Computed values

formula, symmetry, theory, remark, result
NaCuF4, I4/mcm, r2SCAN meta-GGA, -, unit-cell volume (24 atoms) 286.8 Å³
LiAgBi2I8, C2/m, DFT (PBE), -, unit-cell volume (24 atoms) 999.6 Å³
Pt3Se4S2, R3, optB88-vdW, doubtful: it relaxed to a cell whose proportions differ from the given one's by over 8%, "unit-cell volume (hexagonal axes, Z = 3) 570.4 Å³; volume per atom 21.12 Å³"
YAu2In, P63/mmc, r2SCAN meta-GGA, -, unit-cell volume 173.8 Å³; number of atoms in the cell 8